Simulation summary

Crystal	Symmetry	Functional	Result
B1 lithium chloride	-	PET-OMAD-S (machine-learned potential)	unit-cell volume (8 atoms) 129.9 Å³
Ag₇Au₂Cu	Pm	PBEsol	unit-cell volume 162.2 Å³; number of formula units Z 1
hexagonal GdH₃O₃	-	PBE	unit-cell volume (14 atoms) 129.1 Å³
NbMoVCrC2	P4mm	optB88-vdW	unit-cell volume (6 atoms) 69.97 Å³; volume per atom 11.66 Å³
Nowotny–Juza LiCdAs	-	r2SCAN	unit-cell volume 247.6 Å³; number of formula units Z 4; volume per atom 20.63 Å³
rutile SnO2	P42/mnm	revPBE	unit-cell volume (Z = 2) 76.74 Å³; volume per atom 12.79 Å³
La7PBr12	R-3	r2SCAN+rVV10	unit-cell volume (hexagonal axes) 2059 Å³; number of atoms in the cell 60
PdPt₂AsTe	P2₁/m	rMS-RPBEl	unit-cell volume 189.9 Å³; number of atoms in the cell 10; volume per atom 18.99 Å³
SrZn₅Bi₄	P3̄m1	r2SCAN	unit-cell volume 267.5 Å³; number of formula units Z 1
Sc₄BBr₂Cl₃	C2/m	r2SCAN	unit-cell volume 436.4 Å³; number of formula units Z 2; volume per atom 21.82 Å³
NiTe	Cmcm	PBEsol	unit-cell volume (8 atoms) 141.5 Å³; volume per atom 17.69 Å³
Cs₂AgTlCl₄F₂	I4/mmm	r2SCAN+SOC	unit-cell volume (20 atoms) 526.9 Å³; volume per atom 26.34 Å³
BiBr	C2/m	PBE	unit-cell volume 1312 Å³; number of formula units Z 16; volume per atom 41.01 Å³
AlB7P8	Imm2	LDA	unit-cell volume (Z = 2) 521.0 Å³
Rb₄In₂S₅	C2	r2SCAN	unit-cell volume 1456 Å³; number of formula units Z 4
TbRhSi₃	I4mm	CHGNet 0.3.0 (machine-learned potential)	unit-cell volume (Z = 2) 170.7 Å³
VMnFe₂Sb₂	P4̄m2	r2SCAN+rVV10	unit-cell volume 102.8 Å³; number of formula units Z 1
Rb₂Cs₂PCl	R3̄m	PBE	unit-cell volume (hexagonal axes, 18 atoms) 872.8 Å³
MoCr8	I4/mmm	r2SCAN	unit-cell volume (Z = 2) 213.3 Å³
BaSrSbVO6	Pm	PBE	unit-cell volume (10 atoms) 175.4 Å³; volume per atom 17.54 Å³
Li₂Ti₇Cr₂O₁₉	C2/m	PBE+U	unit-cell volume (Z = 2) 705.0 Å³; volume per atom 11.75 Å³
BaCa₂O₃	P3̄m1	r2SCAN	unit-cell volume (6 atoms) 96.30 Å³
Sc₆OsBi₂	P6̄2m	r2SCAN	unit-cell volume 209.7 Å³; number of atoms in the cell 9
In₂Ga₂PAs₃	P3m1	r2SCAN+rVV10+SOC	unit-cell volume 196.9 Å³; number of atoms in the cell 8; volume per atom 24.61 Å³